CaAgAu2Zn2 in P-3m1, No. 164; r2SCAN; daylight transmittance of a 10 nm film 31 %; hyperbolic spectral bandwidth Δ(ħω) 0.00 eV; ⟨ε2^inter⟩ (800–2500 nm) 40
YZr5N6 in C2/m, No. 12; r2SCAN; daylight transmittance of a 10 nm film 77 %; hyperbolic spectral bandwidth Δ(ħω) 0.00 eV; ⟨ε2^inter⟩ (800–2500 nm) 10